Calculated properties

formula, space group, functional, result
ZnCd2WN4, Pc, DFT-PBEsol, volume of the unit cell (16 atoms) 224.8 Å³; volume per atom 14.05 Å³
Al3SbTe2, C2/m, PET-MAD-S 1.6 (machine-learned potential), volume of the unit cell 288.2 Å³; number of atoms in the cell 12
Ba2Co(SO3)3, P-1, r2SCAN+U, volume of the unit cell (30 atoms) 472.8 Å³
CdInAlO4, Imma, DFT-PBE, volume of the unit cell 352.0 Å³; number of atoms in the cell 28